Computed values

r2SCAN run on CuVO3 [Cm] (remark: doubtful) finished: static dielectric constant ε0 = 9
PBEsol run on In2Ga4AlP7 [Imm2], ε_[100] = -2%, uniaxial (remark: doubtful) finished: static dielectric constant ε0 = 13
r²SCAN and r²SCAN+rVV10 run on Cd5TeSe4 [P3m1] finished: static dielectric constant ε0 = 10
r2SCAN run on RbLiZnS2 [C2/c], ε_biax = +4.5% in the (100) plane finished: static dielectric constant ε0 = 10
r2SCAN run on Rb6Si2O7 [P21/c] finished: static dielectric constant ε0 = 8
r²SCAN+U and HSE06 run on GaCrF6 [R-3] finished: static dielectric constant ε0 = 6
r2SCAN run on BeZn3Se2Te2 [Pmm2], under 3 GPa pressure finished: static dielectric constant ε0 = 9
r2SCAN run on CaSnN2 [P4/nmm] (remark: doubtful: two programs disagree under PBEsol) finished: static dielectric constant ε0 = 51